Simulation summary

1. Ca₂RuIrO₆ (No. 12), double counting: fixed, bands: pbesol, kelvin: 600: PBEsol+DMFT at 600 K with a fixed double counting, paramagnetic DMFT spectral gap in the paramagnetic state 0.0 eV, largest long-lived local moment along one axis in paramagnetic DMFT 1.13 Bohr magnetons, max. local √⟨m_z²⟩ (DMFT) 1.768 Bohr magnetons
2. SrAg₂PbCl₈ (No. 2): r²SCAN+rVV10 volume 26.2 Å^3/atom
3. C₁₆H₂₃N₃O₅ (No. 1): r²SCAN+rVV10 hull distance 186 meV atom⁻¹, cohesive energy per atom 4.66 eV atom⁻¹, ρ_calc 1.41 g cm⁻³
4. Ti₆FeRuRh₄ (No. 139): DFT (PBEsol) formation energy from the elements -0.69 eV atom⁻¹
5. karrooite (MgTi2O5) (Cmcm), electrons: r²SCAN + spin-orbit coupling S (300 K, doping 1e+18 cm⁻³) -667 μV K⁻¹, S (300 K, doping 1e+19 cm⁻³) -469 μV K⁻¹, S (300 K, doping 1e+20 cm⁻³) -274 μV K⁻¹, S (300 K, doping 1e+21 cm⁻³) -93 μV K⁻¹
6. K₂PbIn₂O₆ (No. 63): DD-RSH-CAM with spin-orbit coupling calculated band-gap energy 4.59 eV
7. chalcopyrite cadmium germanium arsenide: BLYP a-axis length 6.171 Å, lattice constant c 11.775 Å [measured: a = 5.943, c = 11.217 Å (tetragonal)]
8. Cs4Be3O5 (C2/c): DFT (r2SCAN) nearest-neighbour Be–O distance 1.53 Å, nearest-neighbour Cs–O distance 2.89 Å
9. Hg3RuO2F6 (P-3m1): r²SCAN+rVV10 formation energy from the elements -1.45 eV atom⁻¹
10. Pnma LaLuO3(100) on I-42d MgGeP2(001): r²SCAN+rVV10 work per unit area to separate the interface into two free surfaces 1.37 J m-2, minimum atom–atom distance between film and substrate 1.65 Å, interfacial dipole -1.81 eV
11. film of face-centered cubic Pd (111) on rhombohedral Sb (0001): r²SCAN+rVV10 work per unit area to separate the interface into two free surfaces 2.32 J m-2, minimum atom–atom distance between film and substrate 2.51 Å, ΔΦ (Pd relative to Sb) 0.970 eV
12. Rb₂AgBrCl₆ (No. 139): r²SCAN + spin-orbit coupling spin-orbit-induced spin splitting in the valence band 0.00 meV, valence-band linear Rashba/Dresselhaus spin-splitting coefficient 0.00 eV Å, spin-orbit-induced spin splitting in the conduction band 0.00 meV, conduction-band spin-splitting coefficient α 0.00 eV Å
13. orthorhombic Ca2Si (Pnma), at 300 K: DFT (r2SCAN) frequency at which the normalised accumulated lattice thermal conductivity reaches 50% 64 cm-1, frequency at which the normalised accumulated lattice thermal conductivity reaches 90% 188 cm-1
14. brannerite-type cadmium metavanadate, vanadium interstitial, in the growth limit that most favours this defect: r²SCAN with HSE06 band edges (remark: further charges may be stable) formation energy in the +4 charge state with the Fermi level at the valence band maximum -6.81 eV, formation energy in the +3 charge state with the Fermi level at the valence band maximum -4.83 eV, formation energy in the +2 charge state with the Fermi level at the valence band maximum -2.72 eV, formation energy in the +1 charge state with the Fermi level at the valence band maximum 0.26 eV
15. MnPd4 (I4/m), (101) surface, ending in half a plane of Mn over Pd: DFT (r2SCAN) workfunction 4.47 eV
16. Sc₂FeGe₂ (No. 12): DFT (r2SCAN) plasma frequency 1.30 eV, rms band velocity at the Fermi level 1.80 ×10⁵ m/s, figure of merit ρ0λ 58.1 ×10⁻¹⁶ Ω m², lowest plasma frequency ωp 1.19 eV, ħω_p (max) 1.42 eV, product of bulk resistivity and mean free path (ρ0λ) along the optimal axis 53.4 ×10⁻¹⁶ Ω m²
17. KNa₂Ni₂O₄ (No. 14): r²SCAN+U hull distance 12 meV atom⁻¹, ρ_calc 3.55 g cm⁻³
18. Ba₂LaInS₅ (No. 36): r²SCAN+rVV10 VB1–VB2 splitting 0.00 eV
19. CsVBr₃ (No. 194): hybrid DFT (HSE06) max abs(m) in V atomic spheres 2.55 Bohr magnetons [measured: ordered moment = 1.87 μB (CsNiCl3 type, for V, neutron diffraction)]
20. LaPt₄Zn₆ (No. 187): DFT (r2SCAN) interband ε2 at 3 eV 9.7, interband ε2 at 5 eV 5.9
21. LaRh₂Ga₂ (No. 129): DFT (r2SCAN) critical temperature for superconductivity with Coulomb parameter μ* = 0.10 4.3 K, critical temperature for superconductivity with Coulomb parameter μ* = 0.16 2.8 K
22. NbCuAl (No. 107): DFT (r2SCAN) L* 75, CIE 1976 a* coordinate 5, CIE b* -3, CIELAB chroma C* 6
23. Ca₂RuPt₃Si₄ (No. 115): DFT (r2SCAN) width of the photon-energy range with hyperbolic dispersion 0.00 eV, mean interband ε″ (800–2500 nm) 33
24. Au5Ga2Al2 (P-1): DFT (r2SCAN) L* 86, CIE 1976 a* coordinate 0.00, CIE b* 0.00, CIELAB chroma C* 0.00
25. RuAsSe (No. 14): DFT (PBEsol) hole effective mass (harmonic mean over directions) 0.860 m0
26. beta-gallium oxide (No. 12), complex formed by N at the O position and Zn at the Ga position: hybrid DFT (HSE06) (remark: N_O–Zn_Ga(+6) is lower with its parts further apart; N_O–Zn_Ga(+6) may not be converged) Eb for Fermi level at the host's own trapped hole's level (> 0 is attractive) 1.28 eV
27. Mg4Au2Zn (R-3m), Sn substituting for Zn, 1 in 7: DFT (r2SCAN) (remark: doubtful) substitution energy E_sub 0.57 eV
28. I4/mmm Sr2ZnN2(001) on Fd-3m Si(100), fit 2: r²SCAN+rVV10 with HSE06 band edges valence band step from Si to Sr₂ZnN₂ 0.000277 eV, conduction band step from Si to Sr₂ZnN₂ 0.505 eV
29. interface between V₃Si and Si (100), with interfacial Zr: DFT (r2SCAN) interface energy E_int 0.75 J m-2
30. PbFe3(P2O7)2 (P21/c): r²SCAN+U electron effective mass for density of states calculations 9.3 m0, effective DOS Nc (T = 300 K) 7.1e+20 per cm³, CB1–CB2 separation within the CBM spin channel 0.13 eV, valence-band hole effective mass 40 m0, m*_DOS,h 15 m0, valence band effective density of states Nv at 300 K 1.4e+21 per cm³
31. SrHf₀.₅Ti₀.₅O₃/Sr₀.₅Pb₀.₅TiO₃ heterojunction on SrHf₀.₅Ti₀.₅O₃(001): a dielectric-dependent hybrid + spin-orbit coupling (remark: this method failed a lab check: barrier for electrons) conduction band step from SrHf₀.₅Ti₀.₅O₃ to Sr₀.₅Pb₀.₅TiO₃ -0.910 eV
32. Zr₂VCo₃ (No. 166): PBEsol+SOC density of states within about 0.4 eV of the Fermi energy 1.050 states/eV per atom